In experiments on the (110) surface of Ta (Im-3m), the work function is 4.95 eV (bcc, single crystal, (110) face). At the WC level, the Ta(1 1 0) surface [Im-3m] (9.3 Å thick) shows a work function of 4.88 eV.
According to r²SCAN+rVV10, BiTe2 [C2/m] has a density of 7.32 g/cm³, an energy above competing phases of 104 meV/atom, a cohesive energy of 2.64 eV/atom and a states at Fermi level of 0.21 per eV per atom.
At the r2SCAN level, CHfMoNb [P-6m2] shows a density of states within about 0.2 eV of the Fermi level of 0.739 states/eV per atom.
According to r²SCAN+rVV10, GdSbTe [P4/nmm] has a largest atomic moment of 7.07 μB, a magnetisation of 0.00 T, a size of the spin polarisation at Fermi level of 0.0 % and a lead of parallel spins over the best other order of -6 meV per magnetic atom.
According to PBEsol with the coupling to phonons, Ga4La [I4/mmm] has a Sommerfeld coefficient γ of 5.68 mJ/(mol K²).
At the r²SCAN, of the electrons alone, at long wavelengths level, B2O6RbTa [Ima2] shows a refractive index of 1.772 and a birefringence of 0.043.
According to PBEsol+D3, GeSSe [P3m1] (-1.5% uniaxial strain along [0001], other dimensions held) has an energy relative to the unstrained cell of 0.835 meV/atom and a uniaxial stress, positive in tension of -0.582 GPa.
At the PBE level, GeNiZr [P63mc] shows a volume of 16.1 Å³ per atom.